Simulation summary

r2SCAN+U gives a Va_V^0 center in MgV2O4 (I4_1/a, #88) a M_tot(with vacancy) − M_tot(pristine) of 1 Bohr magnetons.